Calculated properties

Q: What does r²SCAN+rVV10 give for Ba2TiSe4 (P21/m)?
A: The stiffness coefficient c44 is 16.8 GPa, the stiffness coefficient c55 is 22.3 GPa, the stiffness coefficient c66 is 9.9 GPa, the stiffness coefficient c15 is -15.3 GPa, the stiffness coefficient c25 is -1.4 GPa and the stiffness coefficient c35 is 4.8 GPa.

Task: estimate the DFT-r2SCAN result for the Y-Pt-Ga-Al compound Y2Pt4GaAl (P-3m1).
Answer: stiffness coefficient c11 213 GPa, stiffness coefficient c12 134 GPa, stiffness coefficient c13 94.9 GPa, stiffness coefficient c33 190 GPa, stiffness coefficient c44 55.3 GPa and stiffness coefficient c14 2.9 GPa

Task: estimate the DFT-r2SCAN result for the Ca-Ag-Sn compound Ca2AgSn (Fm-3m) (remark: elastically unstable).
Answer: stiffness coefficient c11 38.4 GPa, stiffness coefficient c12 46.7 GPa and stiffness coefficient c44 35.4 GPa

Q: What does DFT-r2SCAN give for KVO2(SO4)·H2O (P212121)?
A: The stiffness coefficient c44 is 11.8 GPa, the stiffness coefficient c55 is 23.5 GPa and the stiffness coefficient c66 is 20.3 GPa.

Q: What does r²SCAN+U give for RbCr3O8 (rubidium chromium oxide) (C2/m)?
A: The stiffness coefficient c44 is 20.0 GPa, the stiffness coefficient c55 is 13.5 GPa, the stiffness coefficient c66 is 23.1 GPa, the stiffness coefficient c15 is -9.5 GPa, the stiffness coefficient c25 is -3.3 GPa and the stiffness coefficient c35 is -3.5 GPa.

Q: What does DFT-r2SCAN give for Y2MoCrSi2C (Cm)?
A: The stiffness coefficient c11 is 231 GPa, the stiffness coefficient c12 is 80.4 GPa, the stiffness coefficient c13 is 65.2 GPa, the stiffness coefficient c22 is 188 GPa, the stiffness coefficient c23 is 90.4 GPa and the stiffness coefficient c33 is 239 GPa.

Q: What does DFT-r2SCAN give for the Y-Rh-Au compound Y2Rh2Au (P4/mbm)?
A: The stiffness coefficient c11 is 156 GPa, the stiffness coefficient c12 is 111 GPa, the stiffness coefficient c13 is 96.9 GPa, the stiffness coefficient c33 is 141 GPa, the stiffness coefficient c44 is 39.0 GPa and the stiffness coefficient c66 is 35.8 GPa.

Task: estimate the DFT-r2SCAN result for Ag2GaAlS4 (I-4).
Answer: stiffness coefficient c11 91.2 GPa, stiffness coefficient c12 60.7 GPa, stiffness coefficient c13 60.2 GPa, stiffness coefficient c33 80.2 GPa, stiffness coefficient c44 24.0 GPa and stiffness coefficient c66 32.6 GPa

Q: What does DFT-r2SCAN give for W2C (tungsten carbide) (Pnnm)?
A: The stiffness coefficient c11 is 561 GPa, the stiffness coefficient c12 is 278 GPa, the stiffness coefficient c13 is 267 GPa, the stiffness coefficient c22 is 569 GPa, the stiffness coefficient c23 is 203 GPa and the stiffness coefficient c33 is 549 GPa.

Task: estimate the DFT-r2SCAN result for BaAl2TeO6 (C2/c).
Answer: stiffness coefficient c44 37.2 GPa, stiffness coefficient c55 51.5 GPa, stiffness coefficient c66 62.3 GPa, stiffness coefficient c15 18.7 GPa, stiffness coefficient c25 -3.4 GPa and stiffness coefficient c35 26.1 GPa

Q: What does r²SCAN+rVV10 and r²SCAN give for La3InSe6 (Cmc21)?
A: The stiffness coefficient c11 is 94.1 GPa, the stiffness coefficient c12 is 32.3 GPa, the stiffness coefficient c13 is 37.0 GPa, the stiffness coefficient c22 is 78.9 GPa, the stiffness coefficient c23 is 31.1 GPa and the stiffness coefficient c33 is 96.2 GPa.

Task: estimate the r²SCAN+rVV10 result for Nd2(C2O4)3·6H2O (P-1).
Answer: stiffness coefficient c45 -4.1 GPa, stiffness coefficient c46 -2.6 GPa and stiffness coefficient c56 4.6 GPa

Q: What does DFT-r2SCAN give for Ti2Ta2In (I4/mmm)?
A: The stiffness coefficient c11 is 211 GPa, the stiffness coefficient c12 is 103 GPa, the stiffness coefficient c13 is 106 GPa, the stiffness coefficient c33 is 183 GPa, the stiffness coefficient c44 is 91.4 GPa and the stiffness coefficient c66 is 81.2 GPa.

Task: estimate the DFT-r2SCAN result for FeGaGe (iron gallium germanide) (Fddd).
Answer: stiffness coefficient c44 42.8 GPa, stiffness coefficient c55 69.0 GPa and stiffness coefficient c66 67.5 GPa

Q: What does DFT-r2SCAN give for the La-Y-Ni-Al compound LaYNi2Al4 (Amm2)?
A: The stiffness coefficient c44 is 39.5 GPa, the stiffness coefficient c55 is 53.2 GPa and the stiffness coefficient c66 is 89.0 GPa.

Q: What does DFT-r2SCAN give for the Ti-Ni-Rh-In compound TiNiRhIn (I-4m2)?
A: The stiffness coefficient c11 is 207 GPa, the stiffness coefficient c12 is 158 GPa, the stiffness coefficient c13 is 158 GPa, the stiffness coefficient c33 is 236 GPa, the stiffness coefficient c44 is 81.7 GPa and the stiffness coefficient c66 is 112 GPa.

Q: What does DFT-r2SCAN give for the Ti-Ta-Rh compound TiTa2Rh9 (P4/mmm)?
A: The stiffness coefficient c11 is 429 GPa, the stiffness coefficient c12 is 197 GPa, the stiffness coefficient c13 is 197 GPa, the stiffness coefficient c33 is 427 GPa, the stiffness coefficient c44 is 196 GPa and the stiffness coefficient c66 is 198 GPa.

Q: What does DFT-r2SCAN give for Ca4Ga3Sn (Pmm2)?
A: The stiffness coefficient c11 is 102 GPa, the stiffness coefficient c12 is 19.9 GPa, the stiffness coefficient c13 is 18.2 GPa, the stiffness coefficient c22 is 62.5 GPa, the stiffness coefficient c23 is 29.1 GPa and the stiffness coefficient c33 is 76.8 GPa.

Q: What does r²SCAN+U give for Ba3Ti2VO9 (C2/m)?
A: The stiffness coefficient c44 is 105 GPa, the stiffness coefficient c55 is 102 GPa, the stiffness coefficient c66 is 115 GPa, the stiffness coefficient c15 is -21.1 GPa, the stiffness coefficient c25 is 12.7 GPa and the stiffness coefficient c35 is -6.0 GPa.

Q: What does DFT-r2SCAN give for ordered ZnSe0.75S0.25 (R3m)?
A: The stiffness coefficient c11 is 118 GPa, the stiffness coefficient c12 is 47.0 GPa, the stiffness coefficient c13 is 39.6 GPa, the stiffness coefficient c33 is 127 GPa, the stiffness coefficient c44 is 27.2 GPa and the stiffness coefficient c14 is 11.2 GPa.

Task: estimate the DFT-r2SCAN result for Ag2P3 (C2/m).
Answer: stiffness coefficient c44 35.6 GPa, stiffness coefficient c55 29.8 GPa, stiffness coefficient c66 4.0 GPa, stiffness coefficient c15 -23.0 GPa, stiffness coefficient c25 3.4 GPa and stiffness coefficient c35 -7.5 GPa

Task: estimate the r²SCAN+U result for CaFeInO4 (calcium iron indium oxide) (Cmcm).
Answer: stiffness coefficient c11 154 GPa, stiffness coefficient c12 41.9 GPa, stiffness coefficient c13 48.7 GPa, stiffness coefficient c22 219 GPa, stiffness coefficient c23 109 GPa and stiffness coefficient c33 227 GPa

Task: estimate the DFT-r2SCAN result for Mg5Rh4Ga2 (P-1).
Answer: stiffness coefficient c24 4.4 GPa, stiffness coefficient c25 -0.4 GPa, stiffness coefficient c26 -14.3 GPa, stiffness coefficient c34 -6.0 GPa, stiffness coefficient c35 -1.0 GPa and stiffness coefficient c36 15.4 GPa

Q: What does DFT-r2SCAN give for Ba2RhTaO6 (barium rhodium tantalum oxide) (P63/mmc)?
A: The stiffness coefficient c11 is 264 GPa, the stiffness coefficient c12 is 93.4 GPa, the stiffness coefficient c13 is 105 GPa, the stiffness coefficient c33 is 267 GPa and the stiffness coefficient c44 is 77.1 GPa.

Task: estimate the DFT-r2SCAN result for MgIn2(BO3)2 (P-1).
Answer: stiffness coefficient c24 -1.9 GPa, stiffness coefficient c25 -16.5 GPa, stiffness coefficient c26 -8.9 GPa, stiffness coefficient c34 -2.8 GPa, stiffness coefficient c35 -8.6 GPa and stiffness coefficient c36 -6.8 GPa

Q: What does DFT-r2SCAN give for the Mg-Fe compound MgFe2 (P63/mmc)?
A: The stiffness coefficient c11 is 175 GPa, the stiffness coefficient c12 is 57.1 GPa, the stiffness coefficient c13 is 61.1 GPa, the stiffness coefficient c33 is 159 GPa and the stiffness coefficient c44 is 55.6 GPa.

Q: What does r²SCAN+rVV10 give for YPSe4 (P-1)?
A: The stiffness coefficient c11 is 66.3 GPa, the stiffness coefficient c12 is 11.0 GPa, the stiffness coefficient c13 is 14.5 GPa, the stiffness coefficient c22 is 60.8 GPa, the stiffness coefficient c23 is 8.1 GPa and the stiffness coefficient c33 is 23.7 GPa.

Task: estimate the DFT-r2SCAN result for La2MnPd3Sn4 (P-4m2).
Answer: stiffness coefficient c11 135 GPa, stiffness coefficient c12 53.3 GPa, stiffness coefficient c13 81.7 GPa, stiffness coefficient c33 120 GPa and stiffness coefficient c66 31.1 GPa

Task: estimate the DFT-r2SCAN result for the Ca-Ni-Zn compound Ca3Ni8Zn (R3m).
Answer: stiffness coefficient c11 175 GPa, stiffness coefficient c12 83.7 GPa, stiffness coefficient c13 74.7 GPa, stiffness coefficient c33 192 GPa, stiffness coefficient c44 40.6 GPa and stiffness coefficient c14 -5.4 GPa

Task: estimate the DFT-r2SCAN result for LaRh2Ge (lanthanum rhodium germanide) (Cmcm).
Answer: stiffness coefficient c11 180 GPa, stiffness coefficient c12 108 GPa, stiffness coefficient c13 96.2 GPa, stiffness coefficient c22 180 GPa, stiffness coefficient c23 124 GPa and stiffness coefficient c33 187 GPa

Task: estimate the r²SCAN+rVV10 result for La6GeSb5 (C2/m).
Answer: stiffness coefficient c44 43.0 GPa, stiffness coefficient c55 42.7 GPa, stiffness coefficient c66 29.5 GPa, stiffness coefficient c15 -19.2 GPa, stiffness coefficient c25 19.7 GPa and stiffness coefficient c35 0.2 GPa

Q: What does DFT-r2SCAN give for Pt6Si5 (P21/m)?
A: The stiffness coefficient c46 is 8.6 GPa.